Computed values

Within PBE, trigonal Cs₂RbCl₃ (#164) is found to have an energy of mixing from CsCl and RbCl in the Pm-3m structure of 6.085 meV/atom.